PBE+D3(BJ) gives hafnium nitride bromide (Pmmn) a unit-cell volume of 125.8 Å³, a number of formula units Z of 2 and a volume per atom of 20.96 Å³.

DFT (PBE) gives Pd3In (Pm-3m) a conventional cell volume of 66.41 Å³ and a number of atoms in the cell of 4.

r²SCAN+rVV10 gives In3AgSb2Te2 (P-4m2) a unit cell volume of 273.3 Å³, a number of formula units Z of 1 and a volume per atom of 34.16 Å³.

BEEF-vdW gives MgCdB4 (Pmmm) a conventional cell volume of 62.67 Å³, a number of formula units Z of 1 and a volume per atom of 10.45 Å³.

r2SCAN meta-GGA gives the palladium platinum fluoride PdPtF6 (R-3) a cell volume (hexagonal axes) of 317.9 Å³ and a number of atoms in the cell of 24.

WC predicts that ScBN2 (R3m) has a cell volume (hexagonal axes, Z = 3) of 117.4 Å³ and a volume per atom of 9.783 Å³.

r2SCAN meta-GGA gives ordered In0.625Al0.375P (Cm) a unit cell volume of 756.1 Å³ and a number of atoms in the cell of 32.

DFT (PBEsol) predicts that CaPdIn4 intermetallic (Cmcm) has a unit cell volume (24 atoms) of 549.7 Å³.

DFT (PBEsol) gives the lanthanum gold antimonide LaAuSb2 (P4/nmm) a unit cell volume (8 atoms) of 202.3 Å³.

SevenNet-0 (machine-learned potential) predicts that Mn3AsCl2Br (Pm) has a conventional cell volume of 199.4 Å³ and a number of formula units Z of 1.

DFT-LDA predicts that SnSiO4 (Cmmm) has a cell volume of 115.3 Å³ and a number of formula units Z of 2.

PBE+U predicts that the potassium vanadium oxide K2V5O13 (I4mm) has a unit-cell volume (40 atoms) of 697.6 Å³.